crystal  theory  remark  result
hexagonal Co(10-10)/aragonite-type NdBO3(100) stack  r2SCAN+rVV10  this method failed a lab check: work of separation  interface separation energy 1.55 J/m²
Immm Ti3B4(001) on Pm-3m ZrRu(110)  r2SCAN+rVV10  -  interface separation energy 3.68 J/m²; shortest interfacial contact distance 2.48 Å; contact potential difference Φ(Ti3B4) − Φ(ZrRu) -0.51 eV
cubic LaB6(111)/tetragonal AlInAs2(100) [zincblende (110)] stack  r2SCAN+rVV10  this method failed a lab check: work of separation  interface separation energy 0.76 J/m²
cubic RhSi(100)/tetragonal ZnF2(100) stack  r2SCAN+rVV10  this method failed a lab check: work of separation  interface separation energy 0.83 J/m²
tetragonal Si3Ge(110) [diamond structure (100)]/tetragonal ThOS(001) stack  r2SCAN+rVV10  -  interface separation energy 1.23 J/m²; shortest interfacial contact distance 2.33 Å; potential step due to the interface dipole 0.01 eV
Fm-3m TiC(100) on R-3m CaCN2(11-20), fit 2  r2SCAN+rVV10  this method failed a lab check: work of separation  interface separation energy 0.801 J/m²
cubic CaSe(100)/tetragonal KGa3(112) stack  r2SCAN+rVV10  -  interface separation energy 0.487 J/m²; shortest interfacial contact distance 2.68 Å; potential step due to the interface dipole -0.127 eV
monoclinic InGa3N4(010) [wurtzite (11-20)]/cubic Si(100) stack  r2SCAN+rVV10  -  interface separation energy 2.42 J/m²; shortest interfacial contact distance 1.77 Å; potential step due to the interface dipole -0.868 eV
zinc-blende ZnTe(110)/orthorhombic PbO(100) stack  r2SCAN+rVV10  -  interface separation energy 0.226 J/m²; shortest interfacial contact distance 3.89 Å; potential step due to the interface dipole 0.100 eV
cubic RbGeI3(100)/cubic Ge(100) stack, lattice match 2  r2SCAN+rVV10  -  interface separation energy 0.643 J/m²; shortest interfacial contact distance 2.50 Å; potential step due to the interface dipole 1.04 eV
tetragonal SnO2(101)/monoclinic AlNbO4(20-1) stack  r2SCAN+rVV10  -  interface separation energy 1.21 J/m²; shortest interfacial contact distance 2.05 Å; potential step due to the interface dipole 0.769 eV
cubic K2SiF6(111)/cubic Rb2Se(111) stack  r2SCAN+rVV10  -  interface separation energy 0.49 J/m²; shortest interfacial contact distance 2.92 Å; potential step due to the interface dipole -0.13 eV
cubic LaTe(100)/cubic CeO2(111) stack  r2SCAN+rVV10  this method failed a lab check: work of separation  interface separation energy 1.74 J/m²
CsCl-type TmTl(110)/rhombohedral SnSb2Te4(0001) stack  r2SCAN+rVV10  this method failed a lab check: work of separation  interface separation energy 1.63 J/m²
CuPd(110) bonded to AlF3(11−20)  r2SCAN+rVV10  this method failed a lab check: a work of adhesion's change between two substrates  work of interfacial separation per unit area 0.32 J/m²; work of adhesion (capped at twice the metal surface energy) 0.32 J/m²; contact angle (CA) 147 °
trigonal SrMg2As2(10-11)/wurtz-stannite Cu2CdSiSe4(010) stack  r2SCAN+rVV10  -  interface separation energy 0.536 J/m²; shortest interfacial contact distance 2.27 Å; potential step due to the interface dipole -0.906 eV
C2/c Ba2ZnO3(001) on P63/mmc CuScO2(11-20)  r2SCAN+rVV10  -  interface separation energy 1.37 J/m²; shortest interfacial contact distance 1.99 Å; potential step due to the interface dipole -0.90 eV
hexagonal AuSn(10-11)/CrB-type NiB(010) stack  r2SCAN+rVV10  -  interface separation energy 2.05 J/m²; shortest interfacial contact distance 2.20 Å
cubic CdF2(111)/trigonal SrMg2As2(0001) stack  r2SCAN+rVV10  -  interface separation energy 0.989 J/m²; shortest interfacial contact distance 1.94 Å; potential step due to the interface dipole 0.872 eV
P212121 Rb2S5(001) on Fm-3m PbSe(100)  r2SCAN+rVV10  -  interface separation energy 0.32 J/m²; shortest interfacial contact distance 3.08 Å; potential step due to the interface dipole -0.55 eV
Im-3m W(100) on Pnma IrGe(101), fit 4  r2SCAN+rVV10  -  interface separation energy 4.75 J/m²; shortest interfacial contact distance 2.49 Å; contact potential difference Φ(W) − Φ(IrGe) -0.608 eV
rhombohedral NaTmS2(10-14)/half-Heusler ThNiSn(110) stack  r2SCAN+rVV10  -  interface separation energy 0.88 J/m²; shortest interfacial contact distance 2.91 Å; potential step due to the interface dipole -0.32 eV
cubic AlAs(111)B/trigonal La2O3(0001) stack, lattice match 2  r2SCAN+rVV10  -  interface separation energy 1.33 J/m²; shortest interfacial contact distance 1.72 Å; potential step due to the interface dipole 0.700 eV
monoclinic ZnV2O6(001)/tetragonal Ga2AsP(100) [zincblende (110)] stack  r2SCAN+rVV10  -  interface separation energy 0.54 J/m²; shortest interfacial contact distance 1.95 Å; potential step due to the interface dipole 0.07 eV